First-principles data

PBEsol run on Fe₆PtNi (space group #123), P4/mmm-type order, 33% pairs of dissimilar atoms (remark: doubtful: the cells may differ in a second way, such as a distortion that only some of them made, so their differences needn't come from the stated change) finished: ΔE vs. Fm-3m order = -20.45 meV atom⁻¹